{"formula": "Rh2PtCuAl4", "sg": "R-3m", "xc": "HSE06 hybrid DFT", "cell volume (hexagonal axes, 24 atoms) [Å³]": 321.6}
{"formula": "Ag2HgSiSeTe3", "sg": "Cm", "xc": "SG4", "cell volume [Å³]": 459.7, "number of atoms in the cell": 16}
{"formula": "La17Sn6RuO36", "sg": "P1", "xc": "r2SCAN meta-GGA", "cell volume [Å³]": 1047, "number of atoms in the cell": 60}
{"formula": "LaZr2TiN5", "sg": "P21", "xc": "r2SCAN meta-GGA", "cell volume [Å³]": 238.5, "number of atoms in the cell": 18}
{"formula": "RuAuNi4Si6", "sg": "Pmm2", "xc": "SevenNet-l3i5 (machine-learned potential)", "cell volume [Å³]": 150.7, "number of formula units Z": 1, "volume per atom [Å³]": 12.56}
{"formula": "AgAuGa2S4", "sg": "I-4", "xc": "r2SCAN meta-GGA", "cell volume (Z = 2) [Å³]": 341.1}
{"formula": "wakefieldite (YVO4)", "xc": "r2SCAN meta-GGA", "cell volume (Z = 4) [Å³]": 320.1}
{"formula": "KAcTe2", "sg": "Fd-3m", "xc": "r²SCAN+rVV10", "cell volume (Z = 16) [Å³]": 2599, "volume per atom [Å³]": 40.61}
{"formula": "As2S3", "sg": "C2/m", "xc": "SevenNet-0+D3(BJ) (machine-learned potential)", "cell volume [Å³]": 423.8, "number of formula units Z": 4}
{"formula": "Sc3Al", "sg": "Pm-3m", "xc": "r2SCAN meta-GGA", "cell volume [Å³]": 86.71, "number of atoms in the cell": 4}
{"formula": "Sc2GaAl3N6", "sg": "P3m1", "xc": "PET-OMAD-S+D3(BJ) (machine-learned potential)", "cell volume [Å³]": 110.7, "number of formula units Z": 1}
{"formula": "FeNiO2", "sg": "C2/m", "xc": "DFT (PBEsol)", "cell volume (Z = 2) [Å³]": 72.60}
{"formula": "La2TaNbSe8", "sg": "C2", "xc": "r2SCAN meta-GGA", "cell volume [Å³]": 645.6, "number of formula units Z": 2}
{"formula": "C30H24Cl2N8O2", "sg": "P-1", "xc": "r²SCAN+rVV10", "cell volume (66 atoms) [Å³]": 669.2}
{"formula": "Y4Pt4GaSn", "sg": "P4/m", "xc": "DFT (PBEsol)", "cell volume [Å³]": 209.2, "number of formula units Z": 1}
{"formula": "wurtzite GaP", "sg": "P63mc", "xc": "rVV10", "cell volume [Å³]": 84.49, "number of atoms in the cell": 4}
{"formula": "Ba2SrZn9", "sg": "R-3m", "xc": "r2SCAN meta-GGA", "cell volume (hexagonal axes) [Å³]": 806.0, "number of formula units Z": 3}
{"formula": "Sr2SiO4", "sg": "I4/mmm", "xc": "PET-OMat-S (machine-learned potential)", "cell volume [Å³]": 172.7, "number of atoms in the cell": 14, "volume per atom [Å³]": 12.34}
{"formula": "HfAu", "sg": "P4/nmm", "xc": "r²SCAN-L", "cell volume (Z = 2) [Å³]": 78.20}
{"formula": "Mn5Co3", "sg": "Cmmm", "xc": "r2SCAN meta-GGA", "cell volume [Å³]": 195.8, "number of formula units Z": 2, "volume per atom [Å³]": 12.24}
{"formula": "Ta3Rh5", "sg": "Cmmm", "xc": "HISS", "cell volume [Å³]": 239.8, "number of atoms in the cell": 16, "volume per atom [Å³]": 14.98}
{"formula": "Ca2TlN", "sg": "Cmcm", "xc": "r²SCAN+rVV10", "cell volume (Z = 4) [Å³]": 348.8}
{"formula": "Fr2RbBiH2F4", "sg": "I4/mmm", "xc": "r²SCANh", "cell volume [Å³]": 476.1, "number of formula units Z": 2}
{"formula": "Cs2RbPb2I7", "sg": "I4/mmm", "xc": "r²SCAN+rVV10", "cell volume (Z = 2) [Å³]": 1213}
{"formula": "Ga2AlN3", "sg": "P63mc", "xc": "DFT (PBEsol)", "cell volume [Å³]": 132.8, "number of atoms in the cell": 12, "volume per atom [Å³]": 11.07}
{"formula": "LaRuSi3", "sg": "I4mm", "xc": "PET-OMat-S (machine-learned potential)", "cell volume (Z = 2) [Å³]": 182.8}
{"formula": "Hf9V4Si", "sg": "P63/mmc", "xc": "DFT (PBE)", "cell volume (28 atoms) [Å³]": 541.8, "volume per atom [Å³]": 19.35}
{"formula": "perovskite Ti3AlC", "xc": "r2SCAN meta-GGA", "cell volume (5 atoms) [Å³]": 72.35}
{"formula": "Th3NiGa2Al3", "sg": "P-62m", "xc": "r2SCAN meta-GGA", "cell volume (Z = 1) [Å³]": 192.7, "volume per atom [Å³]": 21.41}
{"formula": "Li2In2SiS6", "sg": "Cc", "xc": "r²SCAN+rVV10", "cell volume [Å³]": 958.8, "number of atoms in the cell": 44}
{"formula": "Ta2AlC", "sg": "R3m", "xc": "r2SCAN meta-GGA", "cell volume (hexagonal axes) [Å³]": 171.3, "number of atoms in the cell": 12, "volume per atom [Å³]": 14.27}
{"formula": "cubic SrTiO3", "sg": "Pm-3m", "xc": "HSE06+D3", "cell volume (5 atoms) [Å³]": 57.60}